First-principles data

Compound  Symmetry  Functional  Cell volume V (hexagonal axes) [Å³]  Number of formula units Z
TaRhCu3Ni  R3m  r²SCAN  223.2  3